Q: What does r2SCAN meta-GGA give for Sr2Y3ScO8 in Pmn21?
A: The mean separation ⟨d⟩ between scandium and its 6 closest neighbors is 2.177 angstrom.